Computed values

Q: What does r²SCAN give for Y3Rh7Cu2 (space group R-3m)?
A: The formation energy relative to the convex hull is 6 meV atom⁻¹, the cohesive energy Ec is 5.43 eV atom⁻¹, the density of states at the Fermi level is 0.59 per eV per atom, the Sommerfeld constant without mass enhancement is 16.7 mJ/(mol K²) and the mass per unit volume is 9.24 g cm⁻³.